Computed values

## La3MnFeSb3O14 (R-3m, no. 166)
r2SCAN results
unit-cell volume (hexagonal axes): 876.4 Å³
number of formula units Z: 3

## HfTaMo2C4 (Cmmm, no. 65)
PBEsol results
unit-cell volume (16 atoms): 172.9 Å³

## Ag2PbSnTe4 (I-4)
PBEsol results
unit-cell volume: 569.4 Å³
number of formula units Z: 2

## Li2Ba3Fe4As6 (Immm, no. 71)
r2SCAN results
unit-cell volume: 662.1 Å³
number of formula units Z: 2

## HfAl2Ge2 (P-3m1, no. 164)
r2SCAN results
unit-cell volume (Z = 1): 93.30 Å³

## Sc2OSeF2 (R-3m)
r2SCAN results
unit-cell volume (hexagonal axes): 475.6 Å³
number of atoms in the cell: 36

## WSe3 (Pm-3m, no. 221)
PBEsol results
unit-cell volume (4 atoms): 116.8 Å³

## WAlS4 (Cmmm)
HSE06 results
unit-cell volume (Z = 2): 227.0 Å³
volume per atom: 18.91 Å³